DFT results

* monoclinic Cs3KAu2Sb2 (Pm, No. 6): r2SCAN+rVV10 number of electrons in occupied 5s states per Sb atom 1.7, VBM-referenced center of mass of the occupied Sb 5s partial DOS -8.46 eV, number of electrons in occupied 5p states per Sb atom 4.4, VBM-referenced center of mass of the occupied Sb 5p partial DOS -1.41 eV
* Ti2GeSi (P21/m), dilute Au solute: r2SCAN (remark: it replaces Ge; with a chemical potential of 0.0 eV for the replaced atom) solution energy relative to the elemental solute 0.99 eV
* rhombohedral Ta14Al28C35O (R3, No. 146), NM calculation: r2SCAN mean atomic volume 11.2 Å^3/atom
* glassy Ti-Sc-Si-O (cation ratio Ti:Sc:Si = 60:26:14): r2SCAN+rVV10 (remark: a learned potential made the glass) mass per unit volume 3.613 g cm⁻³, tensile modulus 114.257 GPa, ⟨CN_cation⟩ 5.486, average bond distance 1.954 Å, energy of formation -3.367 eV atom⁻¹